DFT results

Crystal	Space group	Case	Method	Remark	Result
K4Er3ScO8	R-3m	N on O's site, site 18h at 0.16 0.84 0.56, in the growth that favours it most	r²SCAN with HSE06 band edges	further charges may be stable	formation energy at the VBM for charge state +3 -1.16 eV; formation energy at the VBM for charge state +1 0.81 eV; formation energy at the VBM for charge state 0 2.23 eV; formation energy at the VBM for charge state -1 4.59 eV
kesterite ZnCu2GeS4	-	H in an interstitial position (H_i), Δμ at the growth limit of lowest defect ΔHf	r²SCAN with HSE06 band edges	-	formation energy at the VBM for charge state +1 0.91 eV; formation energy at the VBM for charge state 0 2.54 eV; formation energy at the VBM for charge state -1 3.31 eV
AgCaSb	Pnma, No. 62	Li replacing Ca (LiCa), Δμ at the growth limit of lowest defect ΔHf	r²SCAN with HSE06 band edges	Its formation energy is below zero at every Fermi level, so either the crystal takes up this defect in bulk, or a competing phase that would limit it isn't listed	formation energy at the VBM for charge state 0 -0.17 eV; formation energy at the VBM for charge state -1 -0.16 eV
CsNiCl3-type CdCsBr3	-	Y replacing Cd (YCd), Δμ at the growth limit of lowest defect ΔHf	r²SCAN+rVV10 with HSE06 band edges	-	formation energy at the VBM for charge state +1 -2.27 eV; formation energy at the VBM for charge state -1 4.57 eV
MgZrIrIn	F-43m	Ga on In's site, in the growth that favours it most	r²SCAN with HSE06 band edges	-	formation energy at the VBM for charge state 0 0.15 eV
olivine-type Ca2SiSe4	-	native Si interstitial (Si_i), Δμ at the growth limit of lowest defect ΔHf	r²SCAN+rVV10 with HSE06 band edges	-	formation energy at the VBM for charge state -2 8.24 eV
trirutile Ta2MgO6	-	Ta vacancy (VTa), Δμ at the growth limit of lowest defect ΔHf	r²SCAN with HSE06 band edges	-	formation energy at the VBM for charge state -5 15.35 eV
SnHgCu2Te2Se2	C2, No. 5	N replacing Te (NTe), Δμ at the growth limit of lowest defect ΔHf	r²SCAN+rVV10 with HSE06 band edges	-	formation energy at the VBM for charge state 0 3.33 eV; formation energy at the VBM for charge state -1 3.38 eV
Zn3TeS2	Cc, No. 9	Te-on-Zn antisite defect (TeZn), at (0.04, 0.4, 0.03) on Wyckoff site 4a, growth optimized to form this defect	r²SCAN with HSE06 band edges	-	formation energy at the VBM for charge state +2 1.02 eV; formation energy at the VBM for charge state +1 1.50 eV; formation energy at the VBM for charge state 0 2.55 eV; formation energy at the VBM for charge state -1 4.21 eV; formation energy at the VBM for charge state -2 6.13 eV
2H-SiC	P63mc, No. 186	native Si interstitial (Si_i), Δμ at the growth limit of lowest defect ΔHf	r²SCAN with HSE06 band edges	-	formation energy at the VBM for charge state -2 16.64 eV
ordered LiTa0.75Nb0.25O3	R3, No. 146	Co replacing Li (CoLi), at (0, 0, 0.75) on Wyckoff site 3a, growth optimized to form this defect	r²SCAN with HSE06 band edges	further charges may be stable	formation energy at the VBM for charge state +4 -7.85 eV; formation energy at the VBM for charge state +3 -7.11 eV; formation energy at the VBM for charge state +2 -5.72 eV; formation energy at the VBM for charge state +1 -3.23 eV; formation energy at the VBM for charge state 0 0.76 eV
ordered Mg0.25Hg0.25Zn0.5Se	I-42m, No. 121	Li replacing Hg (LiHg), Δμ at the growth limit of lowest defect ΔHf	r²SCAN+rVV10 with HSE06 band edges	further charges may be stable	formation energy at the VBM for charge state +1 1.54 eV; formation energy at the VBM for charge state 0 0.92 eV; formation energy at the VBM for charge state -1 1.14 eV